First-principles data

WN [P63/mmc] by DFT (LDA) → volume of the unit cell (4 atoms) 39.04 Å³, volume per atom 9.759 Å³
PbWF$_6$ [P312] by SCAN+rVV10 → unit cell volume 128.5 Å³, number of atoms in the cell 8, volume per atom 16.06 Å³